Simulation summary

compound & symmetry & method & remark & result \\
\hline
C₈H₈I₄ & P2₁/c & PET-MAD-S 1.6+D3(BJ) (machine-learned potential) & - & unit cell volume (40 atoms) 605.5 Å³ \\
NiCu₄ & C2/m & EAM (force field) & - & unit cell volume 117.2 Å³; number of atoms in the cell 10; volume per atom 11.72 Å³ \\
Sr₂IrPt₃As₄ & P4̄m2 & r2SCAN & - & conventional cell volume 197.1 Å³; number of formula units Z 1 \\
CrB-type ThCo & - & r2SCAN & - & volume of the unit cell 163.3 Å³; number of formula units Z 4; volume per atom 20.41 Å³ \\
AlCu & P3m1 & LDA & - & volume of the conventional unit cell (Z = 2) 52.56 Å³ \\
NaLiInGaS4 & I-4 & PBEsol & - & unit-cell volume 372.6 Å³; number of formula units Z 2 \\
Na₂InAlS₄ & I4̄ & r2SCAN & - & volume of the conventional unit cell (16 atoms) 391.1 Å³ \\
BaSrPd₂Ag & C2 & GAM & - & conventional cell volume (Z = 2) 288.6 Å³ \\
Tl₂SrO₂ & R3̄m & HSE06 & - & volume of the conventional unit cell (hexagonal axes, Z = 3) 354.6 Å³ \\
SiGe & Pmm2 & GFN1-xTB (tight binding) & - & unit-cell volume (8 atoms) 185.1 Å³; volume per atom 23.14 Å³ \\
A15 Nb₃Te & - & LDA & - & conventional cell volume (8 atoms) 140.7 Å³ \\
HfScRh2Cu2Si4 & C222 & r2SCAN & - & cell volume V 294.0 Å³; number of formula units Z 2 \\
delafossite CuTaN2 & R-3m & MACE-MPA-0+D3(BJ) (machine-learned potential) & - & volume of the unit cell (hexagonal axes, Z = 3) 149.6 Å³ \\
MnCo₂Mg₃ & P4/mmm & HISS & doubtful: it relaxed to a cell whose proportions differ from the given one's by over 8% & unit-cell volume (Z = 1) 106.2 Å³ \\
WNb₃ & P4/mmm & r2SCAN & - & conventional cell volume 69.55 Å³; number of formula units Z 1 \\
YMg2Ni & Cmcm & r2SCAN & - & conventional cell volume 330.6 Å³; number of atoms in the cell 16; volume per atom 20.66 Å³ \\